Simulation summary

Within PET-OMAD-S (machine-learned potential), Be₄KLi₂NaP₂Sb₂ (Cm) is found to have an energy of formation of -0.33 eV/atom.
Fe₂(C₂O₄)(HPO₄)₂·4H₂O (P2₁/c) was studied in r2SCAN+U+rVV10, where its energy of formation equals -1.53 eV/atom.